Computed values

compound & space group & system & theory & result \\
\hline
AgSnP2Se6 & C2 & - & optB86b-vdW & exfoliation energy (E_exf) 21.1 meV/Å^2; depth of the highest occupied state below the vacuum level in an isolated layer 5.23 eV; net magnetic moment per unit area of a freestanding monolayer 0 μB per nm²; computed E_g(monolayer) − E_g(bulk) 0.00 eV; work function difference ΔΦ between the two faces of a free-standing layer 0.00 eV \\
Sc₄C₃ & I4̄3d & temperature: 600, bands: hse06, carriers: electrons, doping: 19 & strained cells' levels (r2SCAN, without spin-orbit coupling) & electron DP constant 3.6 eV \\
VReO₆ & I4 & - & r2SCAN & magnetization M 0.00 μB per atom \\
PAsO₄ & Pnma & free-standing 2D crystal, 3 monolayers & PBE+D3(BJ) & cleavage energy E_cl 0.90 J m⁻² \\